{"formula": "BeHgTe2", "sg": "I-42d, no. 122", "case": "Te_Hg defect", "xc": "r2SCAN+rVV10 with HSE06 band edges", "trap level Et − Ev (2+/1+) [eV]": 0.09, "trap depth Ec − Et (2+/1+) [eV]": 1.81, "trap level Et − Ev (1+/0) [eV]": 0.44, "trap depth Ec − Et (1+/0) [eV]": 1.46, "trap level Et − Ev (0/1-) [eV]": 1.33, "trap depth Ec − Et (0/1-) [eV]": 0.57}